[r2SCAN with hybrid band edges] a-Mg₀.₈Al₀.₂O₁.₁/Ge heterojunction (remark: a learned potential made the glass; this method failed its lab check): conduction band discontinuity (Mg₀.₈Al₀.₂O₁.₁ relative to Ge) = 2.696 eV, valence band discontinuity (hole barrier) = 2.753 eV
[r2SCAN+rVV10 with HSE06 band edges] Ag1 K2 Sb1 (#63), Ag-site Ni, under the most favorable growth conditions for the defect: formation energy E_f of the defect with charge +1 for a Fermi level at the top of the valence band = 0.52 eV, formation energy E_f of the defect with charge 0 for a Fermi level at the top of the valence band = 0.86 eV, formation energy E_f of the defect with charge -1 for a Fermi level at the top of the valence band = 2.35 eV
[HSE06 with r2SCAN's spin-orbit shift] 2D heterostructure PdS₂/WSSe: calculated band gap of WSSe = 1.90 eV, calculated band gap of PdS₂ = 2.21 eV
[r2SCAN meta-GGA] KIrF6 (R-3), (11-20) surface, ending in F over F, F and KIr: local moment on the iridium atoms nearest the surface = 0.88 μ_B
[r2SCAN+rVV10] Cu₃Au(111) on top of Ti-terminated Ti₂SnC(0001): work of separation (WoS) = 4.11 J m⁻², work of adhesion (limited to the metal's work of cohesion) = 3.26 J m⁻², angle of contact = 0 degrees, metal–substrate distance = 2.27 angstrom
[DFT (PBEsol)] Al2 In1 Sn1 (#225): frequency of the lowest Γ-point optical mode (negative values denote imaginary frequencies) = 94.79 cm⁻¹
[r2SCAN meta-GGA] C1 Cr1 Y2 Zn1 (#123): avg. Im ε_inter for λ from 800 to 2500 nm = 20
[HSE06 + spin-orbit coupling] Ag2SnF6 (P42/mnm), holes (remark: The holes are so heavy that they may hop rather than move in bands, which the calculation assumes): thermopower S with 1e+18 carriers/cm³ at 300 K = 796 uV/K, thermopower S with 1e+19 carriers/cm³ at 300 K = 597 uV/K, thermopower S with 1e+20 carriers/cm³ at 300 K = 399 uV/K, thermopower S with 1e+21 carriers/cm³ at 300 K = 199 uV/K
[r2SCAN+rVV10] C₂₀H₂₀MnN₂O₈ (#2): atomic volume = 8.9 Å3/atom
[r2SCAN+U] Ca6PuO8 (Fm-3m): m(Pu) = 3.59 μ_B
[r2SCAN meta-GGA] Ba4 Fe1 O12 Os2 (#166): B_0 = 117 GPa
[r2SCAN meta-GGA] ordered Ga₀.₈Al₀.₂P₀.₄As₀.₆ (#44), (010) in-plane biaxial strain of +1.2%: calculated band gap = 1.40 eV
[r2SCAN+rVV10] C2/m Y2Si2O7(110) on P63/mmc InSe(0001): work of interfacial separation = 0.37 J m⁻², d_min (film–substrate) = 2.98 angstrom, interface dipole = 0.23 eV
[HSE06 hybrid DFT] Pt1 Ru1 (#129): frequency of the lowest Γ-point optical mode (negative values denote imaginary frequencies) = 95.25 cm⁻¹
[r2SCAN+rVV10 with HSE06 band edges] LaCd(111) on top of Nb₂O₅(100) (remark: this method failed a lab check: a barrier's change between two metals on one substrate): n-SBH = 0.22 eV, p-SBH = 3.88 eV
[r2SCAN meta-GGA] Nb2MoGe2 (P4/mbm): atomic volume = 16.2 Å3/atom
[r2SCAN+rVV10] YSi(111)/Si(110) interface (remark: this method failed a lab check: work of separation): work of interfacial separation = 2.36 J m⁻²
[r2SCAN meta-GGA] Au1 Ga2 Sc2 (#127): EFG V_zz (Sc) = -2.93 ×10²¹ V/m², η of the EFG at Sc = 0.05, Sc quadrupolar coupling magnitude = 15.6 MHz, highest-frequency Sc NQR line = 3.34 MHz, EFG V_zz (Ga) = -6.59 ×10²¹ V/m², η of the EFG at Ga = 0.13
[r2SCAN meta-GGA] theta-Al2O3 (C2/m), Al 2p core level, reference: aluminium, in space group 225: E_B measured from E_VBM = 72.25 eV, shift in binding energy = -0.45 eV, initial-state CLS = -3.06 eV, core-hole screening contribution to the binding energy shift = 2.61 eV
[r2SCAN meta-GGA] Ir1 O6 Rb5 (#12): saturation magnetization = 0.10 T, P(E_F) = 100 %
[r2SCAN+U] K3 Np1 O8 Ti2 (#164): mean Bader effective charge Q_B of K = 0.86 e, mean Bader effective charge Q_B of Np = 2.76 e, mean Bader effective charge Q_B of Ti = 2.22 e, mean Bader effective charge Q_B of O = -1.22 e
[r2SCAN meta-GGA] Ca2Ru2O7 (Ima2): mean phonon frequency ⟨ω⟩ for Ca atoms = 185 cm⁻¹, mean phonon frequency ⟨ω⟩ for Ru atoms = 255 cm⁻¹, mean phonon frequency ⟨ω⟩ for O atoms = 419 cm⁻¹
[r2SCAN+SOC] Cl4 K1 Rb2 Tl1 (#10): atomic volume = 34.1 Å3/atom
[r2SCAN+rVV10] Sc5 Si1 Te5 (#12): shear modulus of elasticity = 40.1 GPa, Young's modulus of elasticity = 98.5 GPa, Poisson's coefficient ν = 0.23, volumetric mass density = 5.14 g/cm^3, K = 60.0 GPa, A^U = 0.55